Calculated properties

Mn6NbHf5 in Immm by DFT (r2SCAN) -> E_above_hull 123 meV atom⁻¹, cohesive energy of the solid 4.82 eV per atom, electronic DOS g(EF) 0.85 per eV per atom, band value of the electronic specific heat coefficient 23.9 mJ/(mol K²), mass density 10.26 g/cm3, formation energy per atom including spin-orbit coupling -0.027 eV per atom
TiPd6Te in P4/mmm by DFT (r2SCAN) -> E_above_hull 60 meV atom⁻¹, cohesive energy of the solid 4.37 eV per atom, electronic DOS g(EF) 0.59 per eV per atom, band value of the electronic specific heat coefficient 11.20 mJ/(mol K²), mass density 10.69 g/cm3, formation energy per atom including spin-orbit coupling -0.419 eV per atom